* ZrTi<sub>3</sub>Nb (C2/m): r²SCAN principal EFG component V<sub>zz</sub> at the Zr site -3.31 ×10²¹ V/m², quadrupole asymmetry parameter for zirconium 0.27, Zr quadrupolar coupling magnitude 14.1 MHz, highest-frequency Zr NQR line 4.16 MHz, principal EFG component V<sub>zz</sub> at the Nb site 6.61 ×10²¹ V/m², quadrupole asymmetry parameter for niobium 0.06
* Zr5Ga2Sn (I4/mcm): r²SCAN plasma energy 2.16 eV, rms Fermi velocity ⟨v_F²⟩^(1/2) 2.35 ×10⁵ m/s, λ × ρ<sub>0</sub> 28.8 ×10⁻¹⁶ Ω m², plasma frequency along the direction where it is lowest 2.12 eV, max. plasma freq. 2.22 eV, ρλ along the most favorable axis 27.2 ×10⁻¹⁶ Ω m²
* Ge3Si (P-4m2): Tersoff (force field) atomic volume 21.9 Å3/atom
* BaV4O9 (P2/c): r2SCAN+U magnetic moment 0.00 Bohr magnetons per atom
* Sr<sub>2</sub>CaRh<sub>4</sub>As<sub>3</sub> (P-4m2): r²SCAN bare intraband plasma frequency ħω_p 2.59 eV, lowest unscreened intraband plasma energy over electric-field directions 2.41 eV, position of the lowest plasmon resonance 14.48 eV, solar absorptance α<sub>s</sub> (opaque) 51 %, daylight transmission at 10 nm thickness 33 %, spectral width of the hyperbolic regime 0.00 eV
* TeSO<sub>5</sub> (P-1): r2SCAN+rVV10 1L electron affinity 4.35 eV, layer thickness d (between outermost atomic centres) 7.01 angstrom, interlayer distance in the bulk crystal 7.50 angstrom, minimum interatomic separation between neighbouring layers 2.55 angstrom
* Pd<sub>5</sub>Zn<sub>4</sub>Al (P4/mmm): r²SCAN atomic volume 14.0 Å3/atom
* BaSrPd<sub>2</sub>Al<sub>4</sub> (Amm2): r²SCAN atomic volume 23.7 Å3/atom
* ScVO<sub>3</sub> (R-3): r2SCAN + SOC V orbital moment for magnetization along the c axis -0.027 μ_B, vanadium orbital moment m<sub>orb</sub> for S ∥ a -0.037 μ_B
* La<sub>4</sub>Ti<sub>3</sub>O<sub>12</sub>(0001) (R-3) with a NbPd<sub>3</sub>(112) (I4/mmm) overlayer: r2SCAN+rVV10 shortest interatomic distance across the interface 1.97 angstrom, dipole potential step across the interface 2.86 eV
* CaBiCuS<sub>3</sub> (P2<sub>1</sub>/m): HSE06 + SOC intrinsic carrier density at 600 K 1.7e+15 cm^-3, intrinsic carrier density at 900 K 1.5e+17 cm^-3
* PuICl<sub>2</sub> (Cmcm): r2SCAN+rVV10 d<sub>NN</sub>(Pu–Cl) 2.87 angstrom, d<sub>NN</sub>(Pu–I) 3.29 angstrom
* calcite lutetium orthoborate: r²SCAN crystallographic density D<sub>x</sub> 6.89 g cm⁻³, E<sub>compound</sub> − E<sub>competing</sub> phases 13 meV atom⁻¹, E<sub>coh</sub> 7.13 eV/atom; vs expt.: LuBO3 (phase not stated): density = 6.9 g/cm³
* spinel mercury thiochromite, on the r2SCAN structure: HSE06 calculated band-gap energy 1.01 eV; vs expt.: optical gap = 1.4 eV (spinel, 298 K)
* CsNdF<sub>4</sub> (P4/mmm): r²SCAN VB1–VB2 splitting 0.13 eV
* KLaS<sub>2</sub>(10-14) (R-3m)/Ge(100) (Fd-3m): r2SCAN+rVV10 with HSE06 band edges hole barrier from the film into the substrate -2.63 eV, electron barrier from the substrate into the film 0.142 eV